crystal; symmetry; case; theory; result
NTaW; P4/nmm; -; Eliashberg theory (on r2SCAN's linear response, with PBEsol's spin-orbit correction); "coherence length without defects in r2SCAN, with any correction for spin-orbit coupling 1580 nm; product of λ and the phonons' mean square energy in r2SCAN, with any correction for spin-orbit coupling 366 meV²; logarithmic mean energy of the phonons that couple in r2SCAN, with any correction for spin-orbit coupling 20.8 meV"
Hf5ScSi4; Amm2; spin-orbit: if heavy; Eliashberg theory (on r2SCAN's linear response, with PBEsol's spin-orbit correction); "coherence length without defects in r2SCAN, with any correction for spin-orbit coupling 253 nm; product of λ and the phonons' mean square energy 308 meV²"